With rVV10, we obtain for HfSn$_2$S$_4$Se$_2$ in P-3m1, #164 a lowest optical phonon at the zone centre (negative if imaginary) of 19.82 cm⁻¹.
Calculations on AlP(110)/BaWO$_4$(001) with r²SCAN+rVV10 yield a work of separation of 0.78 J/m², a shortest distance across of 1.83 Å and an interface dipole of 1.95 eV.